Calculated properties

orthorhombic KAl2(PO4)2(OH)·4H2O in Pba2 by r²SCAN+rVV10 → mean phonon frequency (K) 128 cm-1, mean phonon frequency (Al) 428 cm-1, mean phonon frequency (H) 1701 cm-1, mean phonon frequency (P) 657 cm-1, mean phonon frequency (O) 502 cm-1
tetragonal YAlSn2 in P4/mmm by r2SCAN meta-GGA → unscreened plasma energy of free electrons 7.07 eV, least unscreened plasma energy over polarisations 6.97 eV, lowest plasmon 14.17 eV, plasmonic quality −ε1/ε2 at 633 nm 0.74, sunlight absorbed by an opaque piece 25 %, daylight through a 10 nm film 18 %
tetragonal Ti8N5 in P-4m2, (101) facet, terminated by half a layer of Ti, with Ti2N2 beneath by r2SCAN meta-GGA → work function 3.01 eV
CoPt3 in Pm-3m, at 600 K by r2SCAN meta-GGA → cubic forces at classical thermal displacements percent of harmonic 23, four phonon percent of heat carrying phonons scattering 12, tunnelling percent of conductivity 5
trigonal LaHfNbO6 in P-31c, under biaxial strain of -0.5% in the (0001) plane by DFT (PBEsol) → lowest optical phonon at the zone centre (negative if imaginary) 64.86 cm⁻¹, mean electronic relative permittivity 4.716, long-wavelength refractive index (mean over directions) 2.172, birefringence (extraordinary less ordinary index) -0.190
hexagonal LuV6Sn6 in P6/mmm by r2SCAN meta-GGA → wavelength (dip in reflectance) 390 nm, reflectance (dip in reflectance) 41 %
tetragonal Hf4CuIn in P4/mmm by r2SCAN meta-GGA → field gradient Vzz (Cu) -4.34 ×10²¹ V/m², field gradient's asymmetry (Cu) 0.00, quadrupole coupling size (Cu) 23.1 MHz, highest NQR line (Cu) 11.5 MHz, field gradient Vzz (In) -12.9 ×10²¹ V/m², field gradient's asymmetry (In) 0.00
NaF(100) (Fm-3m) deposited on CaO2(001) (I4/mmm), fit 2 by r²SCAN+rVV10 with HSE06 band edges → valence offset (film less substrate) -2.35 eV, conduction offset (film less substrate) 1.38 eV
triclinic C16H12BrFO2S in P-1 by r²SCAN with spin–orbit coupling → valence spin splitting 0.00 meV, valence spin splitting coefficient α 0.00 eV Å, conduction spin splitting 0.00 meV, conduction spin splitting coefficient α 0.00 eV Å
NaAgBe2F6 in C2/c by r2SCAN meta-GGA → energy above hull 2 meV/atom, cohesive energy 4.63 eV/atom, density 3.75 g/cm³
cubic Ti6IrSb in Pm-3 by r2SCAN meta-GGA → states at Fermi level with spin-orbit coupling 1.15 per eV per atom
antifluorite Rb2Te, conduction electrons by r²SCAN with spin–orbit coupling → highest power factor over relaxation time (300 K) 2.3 ×10¹⁰ W/(m K² s), highest power factor over relaxation time (600 K) 6.4 ×10¹⁰ W/(m K² s), highest power factor over relaxation time (900 K) 12 ×10¹⁰ W/(m K² s)
Sc2Te0.75Se2.25 in Fddd, random substitutional alloy by HSE06 hybrid DFT → computed band gap with spin-orbit coupling 0.87 eV, computed least direct gap 1.08 eV, computed gap bowing 0.64 eV, bowing with spin-orbit coupling 0.72 eV
orthorhombic Sr2GeSe2S2 in Ama2, hole transport by r²SCAN with spin–orbit coupling → highest power factor over relaxation time (300 K) 11 ×10¹⁰ W/(m K² s), highest power factor over relaxation time (600 K) 17 ×10¹⁰ W/(m K² s), highest power factor over relaxation time (900 K) 18 ×10¹⁰ W/(m K² s)
orthorhombic ordered Cs0.6Li0.4I in Imm2 by r²SCAN+rVV10 shifted to the HSE06 gap → onset of direct absorption at 1 per μm 5.05 eV, computed onset above band gap 0.27 eV, onset of direct absorption at 10 per μm 5.50 eV, direct absorption at 589 nm 0.00 per μm, efficiency of an ideal solar cell 0.5 μm thick by direct absorption 0.0 %
trigonal InGa2Al3P6 in P3m1 by DFT (PBEsol) → computed band gap 1.09 eV
orthorhombic Y2InB2 in Cmmm by r2SCAN meta-GGA → shear modulus 59.6 GPa, Young's modulus 144 GPa, Poisson ratio 0.21, density 5.67 g/cm³, hydrostatic bulk modulus 78.6 GPa, universal anisotropy index 0.85
hexagonal Y2Ni3Ga6 in P-62m by r2SCAN meta-GGA → absorption of a small sphere in water (400 to 700 nm) 19 μm²/μm³, absorption of a small sphere in water (700 to 1350 nm) 4.9 μm²/μm³
tetragonal Ta2CO in P4/mmm by MACE-MPA-0 (machine-learned potential) → volume 11.2 Å³/atom
trigonal BaPdWO6 in P312 by r2SCAN meta-GGA → energy above hull 79 meV/atom, cohesive energy 5.45 eV/atom, density 6.35 g/cm³, formation energy with spin-orbit coupling -1.984 eV/atom
tetragonal Pt5Zn4Ga in P4/mmm by r2SCAN meta-GGA → interband ε2 (3 eV) 11, interband ε2 (5 eV) 6.8
hexagonal Ca6VN5 in P6_3/mcm by r2SCAN meta-GGA (remark: without LO-TO splitting) → highest zone-center phonon frequency 785 cm-1
trigonal Al4NAs2P in P3m1 by GFN1-xTB (tight binding) → bulk modulus 72 GPa
Si(100)–Mo3Si interface by r²SCAN with HSE06 band edges → electron barrier 0.553 eV, hole barrier 0.566 eV